DFT results

When a (010) slab of monoclinic CdZn4S2Te3 [Cm, no. 8] (slab thickness = 6.2 Å) is calculated with DFT-PBEsol, the E_surf is 0.37 J/m2.